DFT results

Calculations on ZrTiGe in I4/mmm with r²SCAN yield a mass density of 6.41 g/cm^3, a ΔE vs. competing phases of -38 meV per atom, a cohesion energy of 5.58 eV/atom and a total DOS at the Fermi energy of 0.45 per eV per atom.
With GGA-PBE, we obtain for Y$_2$MgGe$_2$ in P4/mbm a mass density of 5.12 g/cm^3, a ΔE vs. competing phases of -45 meV per atom, a cohesion energy of 4.27 eV/atom and a total DOS at the Fermi energy of 0.30 per eV per atom.